Calculated properties

At the LDA level, BaLaO6Ru2 (space group P4/mmm) shows a N(E) within ~0.2 eV of E_F of 0.880 states/eV per atom and a maximum local spin moment of 0.004 μB.
According to r2SCAN+rVV10, the I3Zr(11-20) surface (space group P6_3/mcm) (I (out of 3 I) termination above 2 I (out of 3 I) and 2 Zr) has a half the trace of the surface stress tensor (tensile positive) of -0.1 N/m.
At the r2SCAN+rVV10 level, F2NiO2 (space group P-1) (+1.2% uniaxial strain along [010]) (remark: without LO-TO splitting) shows a highest Γ-point phonon frequency of 1252 cm^-1.
At the r2SCAN level, AsPSnZn (space group Cc) shows a formation energy of -0.27 eV atom⁻¹.
According to HSE06, Fr2VI6 (space group R-3m) has a largest sphere-integrated V moment magnitude of 1.31 μB.
According to HSE06, the K3NpO4(OH)2·2H2O(001) surface (space group P2_1/c) (O2H termination above H, from the bulk band edges) has a CBM depth below vacuum of 3.11 eV.
At the r2SCAN+rVV10 level, MgHgBr4 (space group R-3m) shows a calculated smallest direct band-gap energy E_g,dir of 2.58 eV and a calculated E_g (with SOC) of 2.45 eV.
According to r2SCAN+rVV10 shifted to the HSE06 gap, C11H12OS2 (space group P-1) has a refractive index in the long-wavelength limit of 1.97, an ε_∞ of 3.87, an index of refraction n for 589 nm light of 2.15, an optical anisotropy Δn in the long-wavelength limit of 0.719, a refractive-index anisotropy at 589 nm of 1.050 and a photon energy at which the direct absorption coefficient reaches 1 μm⁻¹ of 2.96 eV.